Simulation summary

Calculations on monoclinic Ca₈Pd₂Cu (Cm, #8) with r²SCAN yield an energy above the convex hull of 88 meV/atom, a cohesion energy of 2.86 eV per atom, a density of states at the Fermi level of 0.64 per eV per atom, an unrenormalized Sommerfeld coefficient γ0 of 16.6 mJ/(mol K²) and a mass density of 2.87 g/cm³.
Calculations on orthorhombic Nb₂Co₃Ir₃ (Pmmm, #47) with r²SCAN yield an energy above the convex hull of 43 meV/atom, a cohesion energy of 6.40 eV per atom, a density of states at the Fermi level of 0.56 per eV per atom, an unrenormalized Sommerfeld coefficient γ0 of 10.56 mJ/(mol K²), a mass density of 14.35 g/cm³ and a formation energy per atom including spin-orbit coupling of -0.349 eV per atom.
Calculations on monoclinic CdBiSb (C2/m, #12) with r²SCAN+rVV10 yield an energy above the convex hull of 124 meV/atom, a cohesion energy of 2.15 eV per atom, a density of states at the Fermi level of 0.39 per eV per atom, an unrenormalized Sommerfeld coefficient γ0 of 2.79 mJ/(mol K²), a mass density of 8.56 g/cm³ and a formation energy per atom including spin-orbit coupling of 0.080 eV per atom.
With r²SCAN, we obtain for tetragonal CaTi₂Ga₄ (I4/mmm, #139) an energy above the convex hull of 62 meV/atom, a cohesion energy of 3.76 eV per atom, a density of states at the Fermi level of 0.53 per eV per atom, an unrenormalized Sommerfeld coefficient γ0 of 8.82 mJ/(mol K²) and a mass density of 5.49 g/cm³.